DFT results

[LDA] Au2 Y3 (Cmmm) (remark: doubtful: it includes the strain energy of another functional's geometry): E_f = -0.6 eV atom⁻¹
[r²SCAN] Ba2Zn2As2O (C2/m): effective electron mass in the b direction = 0.15 mₑ, effective electron mass at 6° to the c direction = 0.61 mₑ, electron effective mass at 6° from the normal to the bc plane = 0.97 mₑ
[HSE06 + SOC] Ag2Mo3Te3O16 (C2), holes (remark: The holes are so heavy that they may hop rather than move in bands, which the calculation assumes): absolute Seebeck coefficient S(T = 600 K) at doping level N = 1e+18 cm⁻³ = 758 uV/K, absolute Seebeck coefficient S(T = 600 K) at doping level N = 1e+19 cm⁻³ = 559 uV/K, absolute Seebeck coefficient S(T = 600 K) at doping level N = 1e+20 cm⁻³ = 361 uV/K, absolute Seebeck coefficient S(T = 600 K) at doping level N = 1e+21 cm⁻³ = 166 uV/K
[r²SCAN] As4 Be1 Ge2 Zn1 (I-42m), calculated at 600 K: lattice thermal conductivity κ_L in the a direction = 14 W/mK, lattice thermal conductivity κ_l in the b direction = 14 W/mK, κ_L along c = 11 W/mK